Calculated properties

r2SCAN+U+rVV10 gives Cs₅V₂Cl₁₂ [P1̄] a unit-cell volume of 699.0 Å³ and a number of formula units Z of 1.